First-principles data

[r2SCAN meta-GGA] tetragonal Ta2RuAu in I4/mmm: formation energy relative to the convex hull = 91 meV per atom, cohesion energy = 6.60 eV/atom, Fermi-level density of states = 0.68 per eV per atom, band value of the electronic specific heat coefficient = 6.36 mJ/(mol K²), volumetric mass density = 16.83 g/cm3, DFT+SOC formation energy = -0.226 eV/atom
[r2SCAN meta-GGA] monoclinic AuSbO4 in Cc: 50 K vibrational entropy = 7.8 J/(mol K), 100 K vibrational entropy = 30.6 J/(mol K), 200 K vibrational entropy = 78.6 J/(mol K), 298 K vibrational entropy = 119.4 J/(mol K), 600 K vibrational entropy = 208.2 J/(mol K), 1000 K vibrational entropy = 280.8 J/(mol K)